Within DFT (r2SCAN), LaAu3Bi [Cmcm] is found to have a volume per atom of 24.4 Å³ per atom.
Within DFT (r2SCAN), Rh5Zn6Ga [Immm] is found to have a volume per atom of 13.5 Å³ per atom.
NaSrBr3 [R3c] was studied in DFT (r2SCAN), where its volume per atom equals 33.8 Å³ per atom.
Nb2Pt3 [Immm] was studied in DFT (r2SCAN), where its volume per atom equals 16.1 Å³ per atom.
Mg4La4BiSb3O2 [Amm2] was studied in hybrid DFT (HSE06), where its volume per atom equals 23.5 Å³ per atom.
Sr8CuN4 [R-3m] was studied in DFT (PBEsol), where its volume per atom equals 27.3 Å³ per atom.
Within DFT (LDA), ordered AlAs0.5P0.5 [R3m] is found to have a volume per atom of 21.3 Å³ per atom.
Ta2Al [I4/mmm] was studied in DFT (r2SCAN), where its volume per atom equals 17.3 Å³ per atom.